We ran r2SCAN on La2Ir3PdAl4 in P-4m2 and found that its field gradient Vzz (La) is 3.67 ×10²¹ V/m², its field gradient's asymmetry (La) is 0.70, its quadrupole coupling size (La) is 18.3 MHz, its highest NQR line (La) is 3.71 MHz, its field gradient Vzz (Pd) is 10.3 ×10²¹ V/m² and its field gradient's asymmetry (Pd) is 0.00.
When AuSnS2 in R-3m is calculated with r2SCAN+rVV10, the field gradient Vzz (Sn) is 2.12 ×10²¹ V/m², the field gradient's asymmetry (Sn) is 0.00, the field gradient Vzz (S) is 2.32 ×10²¹ V/m², the field gradient's asymmetry (S) is 0.00, the quadrupole coupling size (S) is 3.89 MHz and the highest NQR line (S) is 1.94 MHz.
When C15H13KN2OS2 in P-1 is calculated with r2SCAN+rVV10, the field gradient Vzz (K) is 1.60 ×10²¹ V/m², the field gradient's asymmetry (K) is 0.78, the quadrupole coupling size (K) is 2.33 MHz, the highest NQR line (K) is 1.28 MHz, the field gradient Vzz (O) is 16.3 ×10²¹ V/m² and the field gradient's asymmetry (O) is 0.42.
When Ba2GaSn3 in Cm is calculated with r2SCAN, the field gradient Vzz (Ga) is 1.57 ×10²¹ V/m², the field gradient's asymmetry (Ga) is 0.36, the quadrupole coupling size (Ga) is 6.48 MHz and the highest NQR line (Ga) is 3.31 MHz.
We ran r2SCAN on BeSiAsP in Cc and found that its field gradient Vzz (As) is -17.0 ×10²¹ V/m², its field gradient's asymmetry (As) is 0.70, its quadrupole coupling size (As) is 128 MHz, its highest NQR line (As) is 69.1 MHz, its field gradient Vzz (P) is -6.68 ×10²¹ V/m² and its field gradient's asymmetry (P) is 0.81.
We ran r2SCAN+rVV10 on SrAuScTe3 in Cmcm and found that its field gradient Vzz (Sr) is -1.30 ×10²¹ V/m², its field gradient's asymmetry (Sr) is 0.87, its quadrupole coupling size (Sr) is 9.62 MHz, its highest NQR line (Sr) is 1.50 MHz, its field gradient Vzz (Sc) is 1.77 ×10²¹ V/m² and its field gradient's asymmetry (Sc) is 0.64.
We ran r2SCAN+U+rVV10 on CsYVBr6 in P312 and found that its field gradient Vzz (V) is -0.171 ×10²¹ V/m², its field gradient's asymmetry (V) is 0.00, its quadrupole coupling size (V) is 0.215 MHz, its highest NQR line (V) is 0.046 MHz, its field gradient Vzz (Br) is -11.7 ×10²¹ V/m² and its field gradient's asymmetry (Br) is 0.48.
We ran r2SCAN on CeCdAsO in P4/nmm and found that its field gradient Vzz (Cd) is -2.27 ×10²¹ V/m², its field gradient's asymmetry (Cd) is 0.13, its field gradient Vzz (As) is 6.05 ×10²¹ V/m², its field gradient's asymmetry (As) is 0.03, its quadrupole coupling size (As) is 45.5 MHz and its highest NQR line (As) is 22.8 MHz.